Simulation summary

Cu2ZnSiSeS3 (space group Cm) was studied in DFT-r2SCAN, where its powder d equals 5.15 pm/V, its largest d with pump and harmonic polarised alike equals 10.1 pm/V and its Miller ratio equals 0.023 pm/V.

Nb2ZrZnO8 (space group P2, monoclinic) was studied in DFT-r2SCAN, where its powder d equals 1.17 pm/V, its largest d with pump and harmonic polarised alike equals 1.98 pm/V and its Miller ratio equals 0.017 pm/V.

Within DFT-r2SCAN, BaCaAuBi (space group F-43m) is found to have a powder d of 89.9 pm/V, a largest d with pump and harmonic polarised alike of 123 pm/V, a refractive index of 4.72 and a Miller ratio of 0.009 pm/V.

Within DFT-r2SCAN, In7S10 (space group R32, rhombohedral) is found to have a powder d of 3.11 pm/V, a largest d with pump and harmonic polarised alike of 4.50 pm/V and a Miller ratio of 0.036 pm/V.